First-principles data

r2SCAN predicts that Lu2Ni3Si in P63/mmc has a unit cell volume of 175.7 Å³, a number of formula units Z of 2 and a volume per atom of 14.64 Å³.
MACE-MPA-0 (machine-learned potential) predicts that NiAgCu2 in I4/mmm, no. 139 has a unit cell volume (8 atoms) of 105.8 Å³ and a volume per atom of 13.22 Å³.
r2SCAN gives Ba3B2 in I4/mmm a unit cell volume (Z = 4) of 824.4 Å³.
r2SCAN+rVV10 predicts that Pb2ZrTiO6 in Cm has a unit cell volume (20 atoms) of 272.6 Å³.
PBE gives InGaAsP in Pmm2 a unit cell volume (4 atoms) of 99.94 Å³.
PBE gives B2 nickel monoaluminide a unit cell volume (Z = 1) of 24.21 Å³.
HSE06 gives CuAgB2S4 in I-4 a unit cell volume (Z = 2) of 242.4 Å³ and a volume per atom of 15.15 Å³.
LDA gives ZrVC2 in P4/mmm, no. 123 a unit cell volume (4 atoms) of 42.28 Å³.
r2SCAN gives Rb3ScF6 (rubidium hexafluoroscandate) in Fm-3m, no. 225 a unit cell volume (40 atoms) of 792.4 Å³.
r2SCAN+rVV10 predicts that CrAs2 (chromium diarsenide) in Cmc21, no. 36 has a unit cell volume of 182.0 Å³ and a number of atoms in the cell of 12.
BLYP predicts that InPS4 in I-4, no. 82 has a unit cell volume (Z = 2) of 345.6 Å³.
r2SCAN gives ScPdCuAu in F-43m a unit cell volume (Z = 4) of 257.1 Å³ and a volume per atom of 16.07 Å³.
PBEsol predicts that tetragonal hafnium(IV) oxide has a unit cell volume of 64.74 Å³, a number of formula units Z of 2 and a volume per atom of 10.79 Å³.
r2SCAN gives Ag4CuTe3Se8 in C2/m, no. 12 a unit cell volume (32 atoms) of 744.6 Å³.
PBEsol predicts that NbCo3 in I4/mmm, no. 139 has a unit cell volume (8 atoms) of 93.67 Å³.
r2SCAN+rVV10 gives Ca2InS3 in I4/mmm, no. 139 a unit cell volume of 272.5 Å³ and a number of formula units Z of 2.
r2SCAN gives Y4O4TeF2 in R-3m, no. 166 a unit cell volume (hexagonal axes) of 519.4 Å³ and a number of formula units Z of 3.
PBEsol predicts that BaSrIrGa in R3m, no. 160 has a unit cell volume (hexagonal axes, 12 atoms) of 402.1 Å³.
r2SCAN+U predicts that Ba2NiOsO6 in Fm-3m has a unit cell volume (40 atoms) of 522.4 Å³.
r2SCAN gives Hf3Ru3Ge2Si in P-62m, no. 189 a unit cell volume of 143.0 Å³ and a number of formula units Z of 1.
r2SCAN-L gives HfTa2NbC4 in Pmm2 a unit cell volume of 92.02 Å³, a number of atoms in the cell of 8 and a volume per atom of 11.50 Å³.
PBEsol predicts that Zr2TiWSi4 in Pmm2, no. 25 has a unit cell volume (Z = 1) of 129.5 Å³.
MACE-MPA-0 (machine-learned potential) predicts that MgPb4SSe4 in I4mm has a unit cell volume (20 atoms) of 564.0 Å³ and a volume per atom of 28.20 Å³.
MACE-MPA-0 (machine-learned potential) predicts that ScW in P4/nmm has a unit cell volume of 77.53 Å³ and a number of atoms in the cell of 4.